Calculated properties

A15 V<sub>3</sub>Ir; optB88-vdW; cell volume V 108.8 Å³; number of atoms in the cell 8
Rb<sub>2</sub>HgTe (Fm-3m); PBEsol; volume of the conventional unit cell (16 atoms) 606.2 Å³
CaC2-type lutetium dicarbide (I4/mmm); r2SCAN+rVV10; unit-cell volume 75.36 Å³; number of formula units Z 2
bcc Fe (Im-3m); EAM (force field); cell volume V 23.28 Å³; number of atoms in the cell 2; volume per atom 11.64 Å³